Calculated properties

Zr2HfSe3Te3 (space group P31m) by PET-OMAD-S (machine-learned potential) (remark: doubtful: it includes the strain energy of another functional's geometry) → ΔH_mix relative to ZrSeTe (P3m1) and HfSeTe (P3m1) 0.338 meV per atom